Na2CdCl4 in Pbam, (010) surface, ending in Na over Cl, from the bulk band edges
functional: HSE06
surface ionization potential (IP): 8.1 eV

Hg2CdSeS2(110) surface in Cmc21, top layer Hg2S2, then HgCdSeS, from the bulk band edges
functional: r²SCAN+rVV10
surface ionization potential (IP): 5.2 eV

HgCdTe2 in Pnma, (100) surface
functional: r²SCAN+rVV10
surface ionization potential (IP): 5.2 eV

antiferroelectric potassium cyanide(101) surface, top layer CN, then K, from the bulk band edges
functional: r2SCAN
surface ionization potential (IP): 6.5 eV

scheelite yttrium orthoniobate(101) surface, top layer YO, then O, O, Nb, O, O, Nb, O, O, YO and O, from the bulk band edges
functional: r2SCAN
surface ionization potential (IP): 5.8 eV

Fe2SiO4 (iron(II) orthosilicate) in Fddd, (111)-oriented surface
functional: r2SCAN
surface ionization potential (IP): 3.9 eV

SrCa5O6(131) surface in C2/m, top layer SrCa5O6, then SrCa5O6, from the bulk band edges
functional: HSE06
surface ionization potential (IP): 4.9 eV

LiCN4H2O, 2D slab
functional: HSE06
ionization potential (IP): 6.4 eV

C4H16I4N2O2Pb in P21/c, (010) surface, ending in H over HI, from the bulk band edges
functional: r²SCAN+rVV10
surface ionization potential (IP): 5.7 eV

SrGa2Sb2O7(01-12) surface in R32, top layer a half layer of O, then Sb, from the bulk band edges
functional: r2SCAN
surface ionization potential (IP): 6.3 eV

CaNb2O6 (calcium metaniobate) in C2/m, (10-1)-oriented surface, top layer O, then O and NbO, from the bulk band edges
functional: r2SCAN
surface ionization potential (IP): 7.6 eV

AgSbSO2F6(10-1) surface in P21/c, top layer 4 F, then F, from the bulk band edges
functional: HSE06
surface ionization potential (IP): 8.6 eV

Zn5STe4(100) surface in Imm2, film thickness 8.4 Å
functional: r2SCAN
surface ionization potential (IP): 5.6 eV

MgHgSeS in R3m, (11-20) surface, ending in MgHgSeS over MgHgSeS, from the bulk band edges
functional: r²SCAN+rVV10
surface ionization potential (IP): 5.5 eV

cubic rubidium nickel trifluoride(210) surface in Pm-3m, top layer 0.5 F (out of NiF2), then RbF0.5 (out of RbF) and NiF2, from the bulk band edges
functional: r²SCAN+U
surface ionization potential (IP): 7.0 eV

Ga2GeO4(010) surface in Ama2, top layer Ge, then 2 O, from the bulk band edges
functional: HSE06
surface ionization potential (IP): 7.2 eV